r2SCAN+rVV10 run on TiBaRa2S5 (Fmmm) finished: unit cell volume = 2056 Å³, number of formula units Z = 8
DFT (PBEsol) run on Pt2HgSe3 (P-3m1) finished: volume of the conventional unit cell = 247.9 Å³, number of atoms in the cell = 12
DFT (PBE) run on RbEuGdS3 (P3m1) finished: unit-cell volume = 166.0 Å³, number of atoms in the cell = 6
DFT (r2SCAN) run on AuPd4Mg3 (Cmmm) finished: unit cell volume (16 atoms) = 251.0 Å³
DFT (PBEsol) run on RuPdF6 (P312) finished: unit-cell volume = 99.85 Å³, number of formula units Z = 1
DFT (r2SCAN) run on PdCoIr2Si2 (P3m1) finished: unit cell volume = 157.9 Å³, number of atoms in the cell = 12, volume per atom = 13.16 Å³
SevenNet-l3i5+D3(BJ) (machine-learned potential) run on m-ZrO2 finished: unit cell volume (12 atoms) = 143.5 Å³
DFT (r2SCAN) run on Cu3Pd (R-3m) finished: unit cell volume (hexagonal axes, Z = 3) = 150.7 Å³, volume per atom = 12.56 Å³
MACE-MPA-0 (machine-learned potential) run on AlTiHf (P63/mmc) finished: cell volume V = 108.9 Å³, number of atoms in the cell = 6
PET-OMAD-S+D3(BJ) (machine-learned potential) run on AgRbGeF6 (P3m1) finished: unit cell volume (Z = 1) = 129.2 Å³
r2SCAN+rVV10 run on RbAuS (Cmcm) finished: cell volume V (12 atoms) = 345.6 Å³, volume per atom = 28.80 Å³
hybrid DFT (HSE06) run on InBe2CuSe4 (I-4) finished: volume of the conventional unit cell = 328.6 Å³, number of atoms in the cell = 16, volume per atom = 20.54 Å³